First-principles data

We ran r²SCAN on tetragonal Ca4CuGa (I422) (remark: metallic, and in good metals electrons carry most of the heat) and found that its ratio of bulk to shear moduli (K/G) is 2.26, its compressional wave velocity is 4.23 km/s, its shear wave velocity is 2.23 km/s, its mean acoustic wave velocity is 2.50 km/s, its Debye temperature is 240 K and its minimum lattice thermal conductivity is 0.50 W m⁻¹ K⁻¹.